Computed values

PBEsol gives body-centered cubic Rb (remark: doubtful) a mean coefficient of linear thermal expansion at T = 300 K of 69.59 10⁻⁶/K, a Grüneisen parameter at 300 K of 1.257, a C_p at 300 K of 27.53 J/(mol K) and an entropy S at T = 298.15 K of 74.59 J/(mol K). As measured, Rb (Im-3m) has a linear thermal expansion coefficient of 90 10⁻⁶/K (body-centered cubic), a Grüneisen parameter of 1.48 (bcc), a heat capacity of 31 J/(mol K) (298 K) and a standard entropy of 76.78 J/(mol K) (298.15 K).

PBEsol gives rock-salt LaAs (Fm-3m) a mean coefficient of linear thermal expansion at T = 300 K of 9.674 10⁻⁶/K, a Grüneisen parameter at 300 K of 1.477, a C_p at 300 K of 48.92 J/(mol K) and an entropy S at T = 298.15 K of 77.62 J/(mol K).